r2SCAN meta-GGA predicts that orthorhombic Ti2NiZn in Pmma has a DOS at the Fermi level of 0.60 per eV per atom. r2SCAN meta-GGA predicts that monoclinic Mg4GaSn in C2/m has a DOS at the Fermi level of 0.40 per eV per atom.